Computed values

Within vdW-DF3-opt2, AgCsF4Rb2 (Imm2, no. 44) (remark: doubtful: the cell and its end members may not have kept one structure) is found to have a mixing energy relative to Cs3AgF4 and Rb3AgF4 in the Immm structure of 12.19 meV per atom.